DFT results

Calculations on Ni₂CoMoO₆ (space group Pna2₁) with r2SCAN+U yield a cell volume (Z = 4) of 430.0 Å³.

Calculations on Sc₈Zr₂ZnHg (space group I4/mmm) with GGA-PBEsol yield a volume of the conventional unit cell of 527.9 Å³ and a number of formula units Z of 2.

With vdW-DF-cx, we obtain for LuBi₂O₄I (space group P4/mmm) a volume of the conventional unit cell of 142.5 Å³, a number of formula units Z of 1 and a volume per atom of 17.81 Å³.

With EAM (force field), we obtain for Au₄Ni₃ (space group I4/mmm) a unit cell volume of 202.6 Å³, a number of atoms in the cell of 14 and a volume per atom of 14.47 Å³.

With MS2, we obtain for bowieite (Rh₂S₃) a conventional cell volume of 315.2 Å³, a number of atoms in the cell of 20 and a volume per atom of 15.76 Å³.

With GGA-PBE, we obtain for GaNbC₂ (space group P6₃mc) a cell volume V of 108.8 Å³ and a number of formula units Z of 2.

With GGA-PBE, we obtain for MoRu₃ (space group P3m1) a cell volume V (Z = 4) of 228.6 Å³.

With SevenNet-0 (machine-learned potential), we obtain for Ca₆SiGeO₂ (space group Imm2) a volume of the unit cell of 425.7 Å³ and a number of formula units Z of 2.